According to RPBE, trigonal Ba$_{2}$SrZr$_{3}$O$_{9}$ (No. 164) has a volume of the unit cell (Z = 1) of 230.0 Å³.

According to PBEsol, tetragonal chromium tantalate (No. 109) has a volume of the unit cell of 258.2 Å³ and a number of atoms in the cell of 24.